Q: What does r²SCAN give for P in dilute solid solution in MgSi (P2₁/m)?
A: The E_sol(P) is -0.59 eV, the phosphorus solution energy E_sol at saturation is 1.01 eV, the relaxation volume of the P solute is -3.8 Å3 and the heat of solution at saturation minus that from the element is 1.60 eV.